Calculated properties

Task: estimate the r²SCAN+U result for triclinic O6 Sc1 Ti2 V1 [P1, No. 1].
Answer: distance to the convex hull 26 meV per atom and crystal density 4.39 g/cm3